Within r2SCAN meta-GGA, Li2PdH2 (I4/mmm) is found to have a conventional cell volume (Z = 2) of 98.10 Å³.
Sc4In4AlGaN10 (Pm, no. 6) was studied in r2SCAN meta-GGA, where its conventional cell volume equals 227.5 Å³ and its number of atoms in the cell equals 20.
Within DFT (PBEsol), the Fe-Pt-Co-Ni compound Fe4Pt6CoNi (P4/mmm, no. 123) is found to have a conventional cell volume (24 atoms) of 316.9 Å³ and a volume per atom of 13.21 Å³.
Within DFT (PBEsol), the Ta-Nb-Pd compound Ta3NbPd8 (C2/m, no. 12) is found to have a conventional cell volume of 366.3 Å³, a number of formula units Z of 2 and a volume per atom of 15.26 Å³.
Mo2CrN3 (molybdenum chromium nitride) (P-6m2, no. 187) was studied in DFT (PBEsol), where its conventional cell volume equals 55.52 Å³ and its number of atoms in the cell equals 6.
Within r2SCAN meta-GGA, Ni3InSn2 (Cmmm) is found to have a conventional cell volume (Z = 2) of 204.0 Å³ and a volume per atom of 17.00 Å³.
Within DFT (PBEsol), B2 TiRu is found to have a conventional cell volume of 28.28 Å³ and a number of formula units Z of 1.
the Zr-Pt-Pd compound Zr2PtPd (Cmmm, no. 65) was studied in r2SCAN meta-GGA, where its conventional cell volume equals 147.6 Å³ and its number of atoms in the cell equals 8.
NaCuTe (P4/nmm) was studied in r²SCAN+rVV10, where its conventional cell volume (6 atoms) equals 132.5 Å³.
B3N2P (I-4m2, no. 119) was studied in DFT (PBEsol), where its conventional cell volume (Z = 2) equals 91.19 Å³ and its volume per atom equals 7.599 Å³.
Within r2SCAN meta-GGA, CsK2 (P63/mmc) is found to have a conventional cell volume (Z = 2) of 543.2 Å³ and a volume per atom of 90.53 Å³.
Within DFT-LDA, Cr2AlC MAX phase (P63/mmc) is found to have a conventional cell volume (Z = 2) of 84.08 Å³ and a volume per atom of 10.51 Å³.
La3ZnGa (Fmmm) was studied in r2SCAN meta-GGA, where its conventional cell volume equals 1138 Å³ and its number of formula units Z equals 8.
Within DFT (PBE), Ba3Al2Ge2 (barium aluminum germanide) (Immm, no. 71) is found to have a conventional cell volume (14 atoms) of 452.1 Å³ and a volume per atom of 32.29 Å³.
Sn3Ge2SiN8 (R3m, no. 160) was studied in PET-OMat-S (machine-learned potential), where its conventional cell volume (hexagonal axes) equals 485.6 Å³ and its number of formula units Z equals 3.
α′-Ga2S3 (Cc, no. 9) was studied in HSEsol, where its conventional cell volume (20 atoms) equals 426.4 Å³ and its volume per atom equals 21.32 Å³.
Cu2TaO4 (copper tantalum oxide) (P-1, no. 2) was studied in r²SCAN+U+rVV10, where its conventional cell volume (14 atoms) equals 157.6 Å³ and its volume per atom equals 11.26 Å³.
AlGa3S4I4 (Cm) was studied in DFT-LDA, where its conventional cell volume (24 atoms) equals 658.4 Å³.
Within r2SCAN meta-GGA, the Mg-Ag-Zn-Al compound MgAg2ZnAl (P3m1, no. 156) is found to have a conventional cell volume (5 atoms) of 91.00 Å³.
Ba3SrNb2O9 (barium strontium niobium oxide) (P-3m1, no. 164) was studied in r²SCAN+rVV10, where its conventional cell volume equals 235.4 Å³, its number of atoms in the cell equals 15 and its volume per atom equals 15.69 Å³.
Within DFT (PBEsol), PbB2VO6 (R-3) is found to have a conventional cell volume (hexagonal axes, 30 atoms) of 331.8 Å³ and a volume per atom of 11.06 Å³.
Within r2SCAN meta-GGA, Yb2TaN3 (ytterbium tantalum nitride) (C2/c, no. 15) is found to have a conventional cell volume of 714.2 Å³ and a number of atoms in the cell of 48.
Within DFT (PBEsol), Co2B (cobalt boride) (I4/mcm, no. 140) is found to have a conventional cell volume of 100.7 Å³, a number of atoms in the cell of 12 and a volume per atom of 8.390 Å³.
Within r2SCAN meta-GGA, the Y-Ru-Ga compound Y3Ru2Ga (P4/mmm, no. 123) is found to have a conventional cell volume of 124.1 Å³ and a number of formula units Z of 1.
AsPSe3 (R3m, no. 160) was studied in r²SCAN+rVV10, where its conventional cell volume (hexagonal axes) equals 330.3 Å³ and its number of formula units Z equals 3.
C14 TmMg2 was studied in r2SCAN meta-GGA, where its conventional cell volume (12 atoms) equals 301.2 Å³.
Within DFT (PBE), GeCO4 (P4/nbm, no. 125) is found to have a conventional cell volume of 95.38 Å³, a number of atoms in the cell of 12 and a volume per atom of 7.949 Å³.
Within DFT-LDA, CdSiO3 (P21/c, no. 14) is found to have a conventional cell volume (60 atoms) of 735.0 Å³.
Sr2Sn4Sb3As (Cm) was studied in AM05, where its conventional cell volume equals 620.1 Å³ and its number of atoms in the cell equals 20.
ZnHg3S4 (zinc mercury sulfide) (Amm2, no. 38) was studied in DFT-LDA, where its conventional cell volume equals 389.3 Å³, its number of formula units Z equals 2 and its volume per atom equals 24.33 Å³.
Within SevenNet-l3i5 (machine-learned potential), HfWRuC (hafnium tungsten ruthenium carbide) (P-6m2, no. 187) is found to have a conventional cell volume of 111.2 Å³, a number of formula units Z of 2 and a volume per atom of 13.90 Å³.
Within r2SCAN meta-GGA, Zr3Al (Pm-3m) is found to have a conventional cell volume of 83.84 Å³ and a number of formula units Z of 1.